Computed values

Calculations on CaLaMg$_{17}$ in R3m with DFT (r2SCAN) yield an intraband plasma frequency of 3.09 eV, a v$_F$,rms of 4.73 ×10⁵ m/s, a ρ$_{0λ}$ product of 25.8 ×10⁻¹⁶ Ω m², a lowest Drude plasma frequency of 3.06 eV, a maximum plasma frequency of 3.14 eV and a ρ$_{0λ}$ along the best axis of 25.2 ×10⁻¹⁶ Ω m².